| formula | symmetry | theory | result | expt. |
|---|---|---|---|---|
| rhombohedral potassium iodate | - | r2SCAN meta-GGA | mass density 3.98 g/cm^3; energy of cohesion 3.11 eV/atom | KIO3 (P1): density = 3.9 g/cm³ (293 to 298 K) |
| VO | P63/mmc | r2SCAN+U | mass density 5.57 g/cm^3; ΔE vs. competing phases 34 meV atom⁻¹ | VO (cubic, defect NaCl type, Fm-3m): density = 5.76 g/cm³ |